With r²SCAN, we obtain for the cerium hafnium oxide CeHf3O8 (P1) a bulk modulus of 208 GPa.

Calculations on ordered Ba1.5Ca0.5SiO4 (P-3m1) with r²SCAN yield a bulk modulus of 91.0 GPa.

With r²SCAN, we obtain for the strontium copper iron oxide Sr3Cu2FeO9 (P-3m1) a bulk modulus of 149 GPa.

Calculations on the copper tungsten telluride Cu2WTe4 (I-42m) with r²SCAN+rVV10 yield a bulk modulus of 24.4 GPa.

With r²SCAN, we obtain for CaYNi4 intermetallic (F-43m) a bulk modulus of 114 GPa.

Calculations on La8Ge5S (I-4) with r²SCAN yield a bulk modulus of 53.4 GPa.

Calculations on the zirconium vanadium oxide Zr9VO20 (P1) with r²SCAN+U yield a bulk modulus of 126 GPa.

Calculations on the yttrium indium nitride Y9In3N2 (P-3m1) with r²SCAN yield a bulk modulus of 71.6 GPa.

With r²SCAN, we obtain for ordered AgGaSe1.5S0.5 (C2) a bulk modulus of 49.8 GPa.